formula; space group; functional; unit cell volume (12 atoms) [Å³]
Ni2B; I4/mcm; r²SCANh; 101.3